Calculated properties

We ran r2SCAN+rVV10 on amorphous Ge39Si11S50 (remark: a learned potential made the glass) and found that its average BEC of Ge is 1.54 e, its average BEC of S is -1.80 e and its average BEC of Si is 2.70 e. We ran r2SCAN+rVV10 on non-crystalline 58TiO<sub>2</sub>·13.6Ta<sub>2</sub>O<sub>5</sub>·23.7GeO<sub>2</sub>·4.7Nb<sub>2</sub>O<sub>5</sub> (remark: a learned potential made the glass) and found that its average BEC of Ge is 4.09 e, its average BEC of Nb is 6.07 e, its average BEC of O is -2.43 e, its average BEC of Ta is 6.37 e and its average BEC of Ti is 5.09 e. We ran r2SCAN+rVV10 on non-crystalline 71.8SiO<sub>2</sub>·16B<sub>2</sub>O<sub>3</sub>·6.4P<sub>2</sub>O<sub>5</sub>·5.8Li<sub>2</sub>O (remark: a learned potential made the glass; the cells have voids) and found that its average BEC of B is 2.27 e, its average BEC of Li is 1.07 e, its average BEC of O is -1.56 e, its average BEC of P is 3.37 e and its average BEC of Si is 3.24 e. We ran r2SCAN+rVV10 on non-crystalline 80.2In<sub>2</sub>O<sub>3</sub>·19.8WO<sub>3</sub> (remark: a learned potential made the glass) and found that its average BEC of In is 3.33 e, its average BEC of O is -2.18 e and its average BEC of W is 6.08 e. When non-crystalline Si<sub>38</sub>As<sub>29</sub>Se<sub>33</sub> is calculated with r2SCAN+rVV10 (remark: a learned potential made the glass), the average BEC of As is -0.41 e, the average BEC of Se is -1.38 e and the average BEC of Si is 1.51 e. We ran r2SCAN+rVV10 on non-crystalline B<sub>45</sub>N<sub>45</sub>H<sub>10</sub> (ρ = 2.559 g/cm³) (remark: a learned potential made the glass) and found that its average BEC of B is 2.07 e, its average BEC of H is 0.30 e and its average BEC of N is -2.08 e. When amorphous Hf48Y33Si19 oxide is calculated with r2SCAN+rVV10 (remark: a learned potential made the glass), the average BEC of Hf is 4.77 e, the average BEC of O is -2.29 e, the average BEC of Si is 3.45 e and the average BEC of Y is 3.83 e. When non-crystalline Ga<sub>24</sub>Sb<sub>18</sub>Te<sub>25</sub>Se<sub>33</sub> is calculated with r2SCAN+rVV10 (remark: a learned potential made the glass), the average BEC of Ga is 2.55 e, the average BEC of Sb is 2.48 e, the average BEC of Se is -2.08 e and the average BEC of Te is -1.49 e. We ran r2SCAN+rVV10 on amorphous Zr58Ta30Si12 oxide (remark: a learned potential made the glass) and found that its average BEC of O is -2.44 e, its average BEC of Si is 3.71 e, its average BEC of Ta is 5.87 e and its average BEC of Zr is 5.24 e. When amorphous Si61Al39 oxynitride with 42% N is calculated with r2SCAN+rVV10 (remark: a learned potential made the glass), the average BEC of Al is 2.75 e, the average BEC of N is -2.22 e, the average BEC of O is -1.89 e and the average BEC of Si is 3.21 e. We ran r2SCAN+rVV10 on non-crystalline 32.5Al<sub>2</sub>O<sub>3</sub>·37.1SiO<sub>2</sub>·30.5HfO<sub>2</sub> (remark: a learned potential made the glass) and found that its average BEC of Al is 2.85 e, its average BEC of Hf is 4.50 e, its average BEC of O is -1.92 e and its average BEC of Si is 3.32 e. We ran r2SCAN+rVV10 on non-crystalline 80.9HfO<sub>2</sub>·9.3Al<sub>2</sub>O<sub>3</sub>·9.8SiO<sub>2</sub> (remark: a learned potential made the glass) and found that its average BEC of Al is 3.01 e, its average BEC of Hf is 4.87 e, its average BEC of O is -2.33 e and its average BEC of Si is 3.62 e. We ran r2SCAN+rVV10 on non-crystalline Si<sub>25</sub>Te<sub>15</sub>Se<sub>60</sub> (remark: a learned potential made the glass) and found that its average BEC of Se is -1.02 e, its average BEC of Si is 2.27 e and its average BEC of Te is 0.34 e. We ran r2SCAN+rVV10 on amorphous Hf57Ba43 oxide (remark: a learned potential made the glass) and found that its average BEC of Ba is 2.74 e, its average BEC of Hf is 4.48 e and its average BEC of O is -2.38 e. We ran r2SCAN+rVV10 on amorphous Si45N39C16 at 2.666 g/cm³ (remark: a learned potential made the glass) and found that its average BEC of C is -2.16 e, its average BEC of N is -2.64 e and its average BEC of Si is 3.06 e. When amorphous Zr76Hf14Ta10 oxide is calculated with r2SCAN+rVV10 (remark: a learned potential made the glass), the average BEC of Hf is 5.07 e, the average BEC of O is -2.57 e, the average BEC of Ta is 6.01 e and the average BEC of Zr is 5.21 e.